Calculated properties

With r2SCAN with independent particles and G0W0's gap, we obtain for Mg19BeSe19S (R3m) (gap: G0W0, wavelength: 589, thickness: 500) a spread of the onset of absorption between polarisations of 0.54 eV, an absorption coefficient at 589 nm of 0.00 per μm, a limiting solar efficiency of a film 500 nm thick of 2.3 % and an electronic permittivity by independent particles of 5.30.

Calculations on Ni19FeO20 (C2/c) (gap: HSE06, wavelength: 589, thickness: 500) with r2SCAN+U with independent particles and HSE06's gap yield a spread of the onset of absorption between polarisations of 0.04 eV, an absorption coefficient at 589 nm of 0.00 per μm, a limiting solar efficiency of a film 500 nm thick of 1.5 %, an electronic permittivity by independent particles of 5.02 and a Abbe number of 18.7.

With r2SCAN with independent particles and HSE06's gap, we obtain for CuGeSbTeSe2 (R3m) a spread of the onset of absorption between polarisations of 0.03 eV, an electronic permittivity by independent particles of 32.66, a limiting solar efficiency of a film 30 nm thick of 12.0 % and an absorption coefficient at 589 nm of 79.92 per μm.

With r2SCAN with independent particles and HSE06's gap, we obtain for wurtzite BP (P6_3mc) (gap: HSE06, wavelength: 589, thickness: 500) a spread of the onset of absorption between polarisations of 0.45 eV, an absorption coefficient at 589 nm of 0.00 per μm, a limiting solar efficiency of a film 500 nm thick of 0.1 % and an electronic permittivity by independent particles of 8.01. In experiments on BP (zinc-blende, F-43m), the electronic permittivity is 8.2.